{"formula": "In5AgLa", "sg": "P4/mmm", "xc": "HSE", "D(E) averaged from about 0.2 eV below to about 0.2 eV above EF [states/eV per atom]": 0.367, "Hill shear modulus [GPa]": 23.53, "Young's modulus E in the Hill approximation [GPa]": 61.54, "elastic stiffness c11 [GPa]": 87.71, "elastic stiffness c12 [GPa]": 24.52, "elastic stiffness c13 [GPa]": 42.12}
{"formula": "V6PdAs", "sg": "Pm-3", "xc": "r²SCAN", "V 3d PDOS per atom integrated over occupied states": 4.0, "normalized first moment of the occupied V 3d projected density of states about EF [eV]": -1.65, "Pd 4d PDOS per atom integrated over occupied states": 9.0, "normalized first moment of the occupied Pd 4d projected density of states about EF [eV]": -4.46, "As 4s PDOS per atom integrated over occupied states": 1.5, "normalized first moment of the occupied As 4s projected density of states about EF [eV]": -12.65}
{"formula": "Bi2Au3KCs2", "sg": "R-3m", "xc": "r2SCAN+rVV10", "effective mass of electrons [m_e]": 0.45}
{"formula": "Pr2Ge2O7", "sg": "P1", "xc": "r²SCAN", "me* at 13° from the (010) plane normal [m_e]": 0.41, "effective mass mn* for electrons 4° away from the c axis [m_e]": 0.45, "electron m* at 12° relative to the a axis [m_e]": 0.53}
{"formula": "RbYTe2", "sg": "P63/mmc", "case": "holes", "xc": "r2SCAN+SOC", "thermopower S with 1e+18 carriers/cm³ at 900 K [uV/K]": 588, "thermopower S with 1e+19 carriers/cm³ at 900 K [uV/K]": 391, "thermopower S with 1e+20 carriers/cm³ at 900 K [uV/K]": 201, "thermopower S with 1e+21 carriers/cm³ at 900 K [uV/K]": 78}
{"formula": "GaCu2Sc6", "sg": "Immm", "xc": "r²SCAN", "plasma frequency ωp [eV]": 1.41, "square root of the mean-square Fermi velocity [×10⁵ m/s]": 1.33, "bulk resistivity × electron mean free path [×10⁻¹⁶ Ω m²]": 37.5, "minimum plasma energy ħω_p [eV]": 1.37, "largest intraband plasma frequency [eV]": 1.43, "resistivity–mean free path product along the best axis [×10⁻¹⁶ Ω m²]": 36.9}
{"formula": "AgCs3Br4", "sg": "Pm-3m", "xc": "GGA-PBEsol", "K0 [GPa]": 16}
{"formula": "BiSnF5", "sg": "C2/c", "xc": "LC-ωPBE", "theoretical minimum direct band gap [eV]": 8.916}
{"formula": "La4Sb2AsSe", "sg": "P2/m", "xc": "r2SCAN+rVV10", "normalized first moment of the occupied Se 4p projected density of states about EF [eV]": -4.14}
{"formula": "Li5SiP3", "sg": "P2_1/c", "xc": "HSE", "theoretical minimum direct band gap [eV]": 2.30, "crystal density [g cm⁻³]": 1.89, "energy above the lowest-energy combination of other phases [meV atom⁻¹]": -21}
{"formula": "AlZr6O", "sg": "R-3", "xc": "r²SCAN", "Fermi-level DOS projected onto Zr 4d orbitals (per eV per Zr atom)": 0.99, "Fermi-level DOS projected onto Al 3p orbitals (per eV per Al atom)": 0.20, "Fermi-level DOS projected onto O 2p orbitals (per eV per O atom)": 0.056}
{"formula": "BiSbTe3", "sg": "R3m", "case": "at 300 K", "xc": "r2SCAN+rVV10", "frequency at which the normalised accumulated lattice thermal conductivity reaches 50% [1/cm]": 27, "frequency at which the normalised accumulated lattice thermal conductivity reaches 90% [1/cm]": 88}
{"formula": "2D heterostructure SnSb2Te4/MoTe2", "xc": "HSE06 with r2SCAN's spin-orbit shift", "theoretical bandgap of MoTe2 [eV]": 1.37, "theoretical bandgap of SnSb2Te4 [eV]": 0.585}
{"formula": "monoclinic AlGa3N4(010) [wurtzite (11-20)] on monoclinic ScAl3N4(010) [wurtzite (11-20)]", "xc": "r2SCAN+rVV10", "W_sep [J/m²]": 4.45, "minimum distance across the interface d_min [Å]": 1.87, "interface dipole potential [eV]": 1.19}
{"formula": "Bi2Co2TaSc", "sg": "Pmn2_1", "case": "(100) facet, 8.6 Å thick layer", "xc": "r²SCAN", "E_vac − E_VBM [eV]": 4.17}
{"formula": "Ga4Zn3PdCa2", "sg": "P-4m2", "xc": "r²SCAN", "volume [Å^3/atom]": 18.8}
{"formula": "PtRhSr", "sg": "Imma", "xc": "r²SCAN", "second-order elastic constant C44 [GPa]": 70.6, "second-order elastic constant C55 [GPa]": 68.6, "second-order elastic constant C66 [GPa]": 49.4}
{"formula": "MnNi4Si", "sg": "C2/m", "xc": "r²SCAN", "slope of ln(magnetic moment) vs. ln(volume)": 0.96, "bulk modulus of elasticity [GPa]": 199}
{"formula": "K3UNb2O9", "sg": "P-3m1", "xc": "r2SCAN+U", "saturation magnetization [T]": 0.056}
{"formula": "AuPdFe", "sg": "C2/m", "xc": "r2SCAN+SOC", "magnetocrystalline anisotropy coefficient [MJ/m³]": 0.51, "anisotropy field [T]": 1.4, "magnetic hardness parameter": 0.87, "theoretical maximum energy product [kJ/m³]": 168, "net spin magnetization [T]": 0.92}
{"formula": "tetragonal PbTiO3", "sg": "P4mm", "experimental value": "formation enthalpy -1195 kJ/mol (298 K)", "xc": "r²SCAN", "ΔHf [eV per atom]": -2.54}
{"formula": "Te substituting for Si at the C54-TiSi2(311)/Si(111) interface", "case": "2D concentration of 1.3×10¹⁴ atoms per cm²", "xc": "HSE", "remark": "the contact is strongly strained; an idealized interface; the same calculation in r2SCAN failed its lab check", "ΔE_seg (bulk Si → interface) [eV]": -1.90, "segregation energy E_seg referenced to C54-TiSi2 bulk (negative = favors interface) [eV]": -0.58, "E_bulk(C54-TiSi2) − E_bulk(Si) of the dopant [eV]": -1.32}
{"formula": "Ta8AlIO25", "sg": "I-4", "xc": "r2SCAN, without spin-orbit coupling, over all directions", "effective mass of electrons [m_e]": 3.03}
{"formula": "Bi2SO6", "sg": "Ccce", "xc": "MACE-MPA-0 (machine-learned potential)", "lowest zone-centre optic mode frequency (negative when imaginary) [1/cm]": 51.36}